At the DFT-r2SCAN level, BaLaZn2 in P4/mmm shows a shear modulus of 21.2 GPa, an elastic modulus of 52.7 GPa, a ν of 0.24, a ρ of 5.65 g/cm3, a hydrostatic bulk modulus of 34.0 GPa and a universal anisotropy index A^U of 0.13. According to DFT-r2SCAN, RhIrPt in P4/nmm has a PDOS(EF) of rhodium 4d orbitals per eV per atom of Rh of 1.51, a PDOS(EF) of iridium 5d orbitals per eV per atom of Ir of 0.85 and a PDOS(EF) of platinum 5d orbitals per eV per atom of Pt of 1.12. According to DFT-r2SCAN, the (101) surface of Mg4Ag3 in I4/mmm (ending in Ag over Ag and Ag) has a vacuum work function of 4.10 eV. According to r2SCAN+rVV10 with HSE06 band edges, the orthorhombic InGaN₂(110) [wurtzite (10-10)]/monoclinic HgCdO₂(100) interface has a valence band offset ΔEv (positive if lower in HgCdO₂) of 1.25 eV and a conduction band offset ΔEc (positive if lower in HgCdO₂) of 0.997 eV.